Q: What does HSE06 give for RbSnBr₃ (space group R3̄c)?
A: The unit cell volume (hexagonal axes, 30 atoms) is 1155 Å³.

Task: estimate the PBE result for D03 Fe₃Ga.
Answer: unit cell volume 190.9 Å³ and number of formula units Z 4

Task: estimate the optB88-vdW result for NaHTe (space group P2₁/m).
Answer: unit cell volume (6 atoms) 142.6 Å³ and volume per atom 23.76 Å³

Q: What does HSE06 give for HfWRuC (space group P6̄m2)?
A: The unit cell volume is 109.3 Å³ and the number of atoms in the cell is 8.

Q: What does GAM give for Sc2InO (space group R-3m)?
A: The unit cell volume (hexagonal axes, 12 atoms) is 209.3 Å³.

Task: estimate the HSE06 result for FrRhF₆ (space group R3̄).
Answer: unit cell volume (hexagonal axes) 487.4 Å³ and number of atoms in the cell 24

Q: What does r²SCAN give for SnGeCSi5 (space group Cm)?
A: The unit cell volume is 305.6 Å³ and the number of formula units Z is 2.

Q: What does PBE give for LuAlO₃ (space group Cmcm)?
A: The unit cell volume (Z = 4) is 202.2 Å³.

Task: estimate the r²SCAN result for Ti₄PdPt₃Si₄ (space group P4̄3m).
Answer: unit cell volume (Z = 1) 201.7 Å³

Task: estimate the HSE06 result for Na₃BO₃ (space group Pmmn).
Answer: unit cell volume (Z = 2) 177.8 Å³

Q: What does r²SCAN give for AlV₈N₉ (space group P6₃/mmc)?
A: The unit cell volume (36 atoms) is 303.8 Å³.

Task: estimate the rMS-RPBEl result for TaNi5 (space group F-43m).
Answer: unit cell volume 277.7 Å³ and number of atoms in the cell 24

Task: estimate the PBE result for cubic perovskite MgRbF₃ (space group Pm3̄m).
Answer: unit cell volume 70.06 Å³ and number of formula units Z 1

Task: estimate the r²SCAN result for Na₃Ce₂MgS₆ (space group C2/m).
Answer: unit cell volume (Z = 2) 547.9 Å³

Task: estimate the r²SCAN result for BeZnSe₂ (space group Pmn2₁).
Answer: unit cell volume 158.7 Å³ and number of formula units Z 2

Task: estimate the PBE result for polar orthorhombic ZrO₂.
Answer: unit cell volume (Z = 4) 139.3 Å³

Q: What does r²SCAN+D3 give for γ-CuBr?
A: The unit cell volume is 177.2 Å³ and the number of formula units Z is 4.

Task: estimate the LDA result for TiAg (space group P4/nmm).
Answer: unit cell volume (4 atoms) 64.07 Å³

Task: estimate the HSE06 result for Ba₄Fe (space group Pm3̄m).
Answer: unit cell volume 281.1 Å³ and number of formula units Z 1

Q: What does PBE give for TiOS (space group Pmmn)?
A: The unit cell volume (Z = 2) is 106.7 Å³ and the volume per atom is 17.78 Å³.

Task: estimate the MACE-MPA-0 (machine-learned potential) result for MgZnAl₄O₈ (space group F4̄3m).
Answer: unit cell volume 545.1 Å³, number of formula units Z 4 and volume per atom 9.734 Å³

Task: estimate the r²SCAN result for V2FeH6 (space group Fm-3m).
Answer: unit cell volume 231.8 Å³, number of atoms in the cell 36 and volume per atom 6.440 Å³

Task: estimate the HSE06 result for CdCN₂ (space group R3̄m).
Answer: unit cell volume (hexagonal axes, Z = 3) 160.0 Å³

Task: estimate the PBEsol result for CsYS₂ (space group R3m).
Answer: unit cell volume (hexagonal axes, 12 atoms) 336.0 Å³